DFT results

crystal & space group & functional & result \\
\hline
K3Nb3O6(BO3)2 & P31m & PBE & density 3.70 g/cm³; energy above competing phases -14 meV/atom; cohesive energy 6.21 eV/atom \\
LiMnCl3 & R3c & r²SCAN+U & density 2.73 g/cm³ \\